DFT results

C10H22Br2N4O2 in P-1 by r2SCAN+rVV10 → quadrupole coupling size (Br) 45.3 MHz, highest NQR line (Br) 24.0 MHz
tetragonal Sr<sub>2</sub>NF in I4<sub>1</sub>/amd, #141 by DFT-r2SCAN → quadrupole coupling size (N) 0.512 MHz, highest NQR line (N) 0.384 MHz, field gradient Vzz (F) 0.31 ×10²¹ V/m², field gradient's asymmetry (F) 0.00